We ran GGA-PBEsol on Zn2AuGaSe4 (I-42m) and found that its calculated E_gap is 0.25 eV.